Computed values

At the DFT (r2SCAN) level, ScMgZrCu (P4mm) shows an absorptive part of the interband relative permittivity at 0.5 eV of 71, an absorptive part of the interband relative permittivity at 0.75 eV of 38, an absorptive part of the interband relative permittivity at 1 eV of 41, an absorptive part of the interband relative permittivity at 1.25 eV of 30, an absorptive part of the interband relative permittivity at 1.5 eV of 29 and an absorptive part of the interband relative permittivity at 2 eV of 18.
At the r2SCAN with spin–orbit coupling level, SrYAgS3 (C2/m) shows an undoped thermopower S at 600 K with relaxation time inversely proportional to the DOS of -695 μV/K and an undoped thermopower S at 900 K with relaxation time inversely proportional to the DOS of -472 μV/K.
At the DFT-PBEsol level, In2Al3P4Sb (Cm) shows a lowest zone-center optical phonon frequency (negative if imaginary) of 54.27 cm⁻¹.
According to r2SCAN+rVV10, PtSb (10-10) (P63/mmc)/NaH (100) (Fm-3m) has a minimum interfacial distance of 3.13 Å and an interface dipole of 0.584 eV.
According to DFT (r2SCAN), SrCu2GeS4 (C2) has an average on-site IFC (Sr) of 54 N/m, an average on-site IFC (Cu) of 73 N/m, an average on-site IFC (Ge) of 253 N/m and an average on-site IFC (S) of 140 N/m.
At the DFT (r2SCAN) level, TaNbGe (Fmmm) shows an absorptive part of the interband relative permittivity at 0.5 eV of 69, an absorptive part of the interband relative permittivity at 0.75 eV of 44, an absorptive part of the interband relative permittivity at 1 eV of 29, an absorptive part of the interband relative permittivity at 1.25 eV of 24, an absorptive part of the interband relative permittivity at 1.5 eV of 25 and an absorptive part of the interband relative permittivity at 2 eV of 25.
At the DFT (r2SCAN) level, monoclinic Y2MoO6 shows an average electron effective mass of 12.00 mₑ.
According to r2SCAN+D4, TiGeTe4 (Cmc21) has a shear modulus G of 19 GPa and a modulus of elasticity in tension of 46 GPa.
According to r2SCAN+rVV10, glassy SiO2–SrO–CaO (60 mol% SiO2, 24 mol% SrO, 16 mol% CaO) (remark: a learned potential made the glass; this method failed its lab check; its conductivities tend to be low) has an Allen–Feldman thermal conductivity κAF at 300 K of 0.692 W/m-K and a 300 K thermal diffusivity of 0.358 mm²/s.
At the PBEsol with spin–orbit coupling level, HfTe4 (P4/mcc) shows a plasma frequency of 2.3 eV, an RMS Fermi speed of 0.46 ×10⁶ m/s, a spin-summed Fermi-level DOS of 0.28 per eV per atom, a λ of 0.26, a transport EPC parameter of 0.29 and a phonon energy at which the cumulative transport electron-phonon coupling reaches half its total of 12 meV.
According to DFT (r2SCAN), CaPd2O4 (I41/a) has an elastic constant C11 of 128 GPa, an elastic constant C12 of 89.8 GPa, an elastic constant C13 of 76.0 GPa, an elastic constant C33 of 258 GPa, an elastic constant C44 of 54.9 GPa and an elastic constant C66 of 45.6 GPa.
At the r2SCAN+rVV10 level, Re (0001) deposited on CaWO4 (001) (remark: this method failed a lab check: a work of adhesion's change between two substrates) shows a work of interfacial separation per unit area of 1.03 J m⁻², a work of adhesion (limited to the metal's work of cohesion) of 1.03 J m⁻² and a contact angle θ of 133 degrees.